Q: What does r²SCAN+U give for titanium vanadium oxide (TiV2O7) (R-3)?
A: The electronic part of the relative permittivity (εel) is 4.84.

Q: What does r2SCAN give for BaAg2ZnSn (Imm2)?
A: The calculated Eg is 0.0 eV.